Computed values

Calculations on Bi3RuTi2O9 (P-3m1, No. 164) with SevenNet-l3i5 (machine-learned potential) yield a cell volume V of 187.5 Å³ and a number of formula units Z of 1.
With r²SCAN+rVV10, we obtain for YZn3Sb3 (P6_3/mmc, No. 194) a unit cell volume of 361.6 Å³ and a number of atoms in the cell of 14.
With revTPSS, we obtain for wolframite-type MgWO4 (P2/c) a unit cell volume of 132.5 Å³ and a number of formula units Z of 2.
With r²SCAN+U, we obtain for Mn3V3O10 (P-1, No. 2) a unit-cell volume (Z = 1) of 184.5 Å³.
With TM, we obtain for Ta6FeSb2 (P-62m, No. 189) a volume of the conventional unit cell of 159.3 Å³ and a number of formula units Z of 1.
With vdW-DF3-opt2, we obtain for Nb2PdTe6 (C2/m, No. 12) a unit cell volume of 467.3 Å³ and a number of formula units Z of 2.
With r²SCAN+U, we obtain for CoTiAs2O6 (R3, No. 146) a volume of the unit cell (hexagonal axes, Z = 3) of 426.0 Å³.
With DFT-PBE, we obtain for La3MnBi5 (P6_3/mcm, No. 193) a unit cell volume of 544.9 Å³, a number of atoms in the cell of 18 and a volume per atom of 30.27 Å³.
With optPBE-vdW, we obtain for Sn3Ge2SiN8 (R3m, No. 160) a volume of the conventional unit cell (hexagonal axes, 42 atoms) of 489.8 Å³.
With PET-OMat-S+D3(BJ) (machine-learned potential), we obtain for ZrSnO4 (P-3m1) a unit cell volume (6 atoms) of 83.07 Å³ and a volume per atom of 13.85 Å³.
Calculations on Ta2V2CrRh (P-1, No. 2) with DFT-r2SCAN yield a cell volume V of 176.1 Å³ and a number of formula units Z of 2.
Calculations on Na2PdPtP2S8 (Fmmm, No. 69) with SCAN+rVV10 yield a conventional cell volume of 1267 Å³ and a number of atoms in the cell of 56.
With DFT-r2SCAN, we obtain for Zn2SSe (P-4m2) a cell volume V of 84.30 Å³ and a number of formula units Z of 1.
Calculations on PdPt3SiGe3 (I4mm) with PET-OMAD-S (machine-learned potential) yield a cell volume V of 245.4 Å³ and a number of atoms in the cell of 16.
Calculations on KSbSe2 (P2/c, No. 13) with PET-MAD-S 1.6 (machine-learned potential) yield a unit cell volume (Z = 4) of 530.9 Å³.
With DFT-PBEsol, we obtain for YHfFe4 (F-43m, No. 216) a unit cell volume of 347.1 Å³ and a number of atoms in the cell of 24.